{"compound": "NbSn2S6", "space_group": "R-3", "method": "rVV10", "cell volume V (hexagonal axes) [Å³]": 624.7, "number of atoms in the cell": 27}
{"compound": "KNiCoSe2", "space_group": "C222", "method": "r2SCAN", "unit cell volume (Z = 4) [Å³]": 416.4, "volume per atom [Å³]": 20.82}
{"compound": "V2Cr3", "space_group": "I4/mmm", "method": "BEEF-vdW", "volume of the unit cell [Å³]": 122.1, "number of formula units Z": 2}
{"compound": "xenotime YPO4", "method": "SevenNet-l3i5 (machine-learned potential)", "volume of the unit cell (24 atoms) [Å³]": 295.8, "volume per atom [Å³]": 12.33}